Calculated properties

formula; symmetry; method; electronic density of states near the Fermi level (within about 0.2 eV) [states/eV per atom]; ħω_p (directional average) [eV]; ħω_p,ab [eV]; ħω_p,c [eV]; directionally averaged resistivity–mean free path product [10⁻¹⁶ Ω m²]; ab-plane ρ × λ [10⁻¹⁶ Ω m²]
Mo₂TaCN₂; P3m1; DFT-r2SCAN; 0.320; 3.982; 4.364; 3.080; 13.86; 11.91